Crystal, Space group, Functional, Magnetic moment per formula unit [μB]
triclinic NiGaO3, P-1, r2SCAN+U, 0.00